MgIn₂I₆ in R3 by r²SCAN+rVV10 => electrons per atom (filled shells, In 5s) 1.5, band centre from the valence band top (filled shells, In 5s) -3.79 eV, electrons per atom (filled shells, In 5p) 1.3, electrons per atom (filled shells, I 5p) 5.3, band centre from the valence band top (filled shells, I 5p) -2.18 eV
Sc₆Ru₅Al in Immm by r²SCAN => formation energy -0.61 eV per atom
amorphous Al₄₂.₈₆N₁₄.₂₉O₄₂.₈₆, interstitial Cl atom by HSE (remark: this method failed its lab check in oxides; a learned potential made the glass) => standard deviation over sites of the transition level above valence band (+1/0) 0.81 eV, standard deviation over sites of the transition level above valence band (0/-1) 0.45 eV
MnB₂O₄ in Pbcn by r²SCAN+U+rVV10 => largest atomic moment 4.18 μB, magnetisation 0.00 T, lead of parallel spins over the best other order -1 meV per magnetic atom
tetragonal AlInAs₂ (100) [zincblende (110)]/palmierite-type Ba₃V₂O₈ (0001) stack by r²SCAN+rVV10 => work of separation 0.24 J/m², shortest distance across 3.45 Å, interface dipole 0.51 eV
B1 LuTe by r²SCAN+rVV10 => electrons per atom (filled shells, Lu 5d) 2.4, electrons per atom (filled shells, Lu 4f) 14, band centre from the Fermi level (filled shells, Lu 4f) -6.62 eV, electrons per atom (filled shells, Te 5s) 1.6, band centre from the Fermi level (filled shells, Te 5s) -13.42 eV, electrons per atom (filled shells, Te 5p) 4.4
CsKCaI₄ in I4mm by r²SCAN shifted to the HSE06 gap + SOC => refractive index at 589 nm (across c) 1.81, refractive index at 589 nm (along c) 1.82
P2-type NaCoO₂ by r²SCAN+U => volume 9.3 Å³ per atom
Ga₃C in R-3m, fixed Al₃C cell by GGA-PBEsol => resistivity times mean free path, ρλ (in the basal plane) 8.219 10⁻¹⁶ Ω m², resistivity times mean free path, ρλ (along c) 10.69 10⁻¹⁶ Ω m²
MoCrIr₂ in P4/mmm by r²SCAN => nearest neighbours (Cr–Ir) 2.69 Å, nearest neighbours (Mo–Ir) 2.73 Å
LaNiGeSi in Cmcm by r²SCAN => mean interband ε2 from 800 to 2500 nm 21
Ta₅GeB₂(001) in I4/mcm, terminated by half a layer of Ge over 2 Ta by r²SCAN => work function 4.57 eV
SrCaTi₄O₁₀ in P1, (100) biaxial strain, ε_∥ = -3%, ε_⊥ = 0 by r²SCAN => electron effective mass 1.21 electron masses
Ca₆GeO₈ in Fm-3m by HSE => calculated smallest direct gap 4.367 eV
BrCl in Cmcm by r²SCAN+rVV10 => mean on site force constant (Br) 69 N/m, mean on site force constant (Cl) 76 N/m
SmGdV2O8 in I-4m2 by r²SCAN => volume 13.9 Å³ per atom
KCr₅S₈ in C2/m, 300 K by r²SCAN => median speed (heat carriers along the best direction) 2.2 km/s, median lifetime (heat carriers along the best direction) 4.2 ps
AgMgSnSe₄ in Imma by r²SCAN+rVV10 => unscreened plasma energy of free electrons 2.27 eV, least unscreened plasma energy over polarisations 1.36 eV, lowest plasmon 16.48 eV, sunlight absorbed by an opaque piece 70 %, daylight through a 10 nm film 71 %, width of hyperbolic range 0.00 eV
Cs2BaIn2Br6 in C2/m by r²SCAN+rVV10 => distance to the next valence band 0.79 eV
BaAs₂O₆ in P-31m by r²SCAN => bulk modulus 120 GPa
Cs₂SiTeSeS in C2/m by r²SCAN+rVV10 => energy above hull 1 meV/atom, cohesive energy 3.57 eV/atom, density 3.92 g/cm³, formation energy with spin-orbit coupling -1.129 eV/atom
Y₂Cu₂O₅ in C2/m by r²SCAN => elastic constant (C11) 189 GPa, elastic constant (C12) 47.7 GPa, elastic constant (C13) 95.7 GPa, elastic constant (C22) 320 GPa, elastic constant (C23) 165 GPa, elastic constant (C33) 281 GPa
Ni₂B in P-1 by r²SCAN => colour CIELAB (L*) 78, colour CIELAB (a*) 2, colour CIELAB (b*) 4, colour CIELAB (C*) 4
bcc Mo (100)/tetragonal MnF₂ (100) stack by r²SCAN+rVV10 (remark: this method failed a lab check: work of separation) => work of separation 1.55 J/m²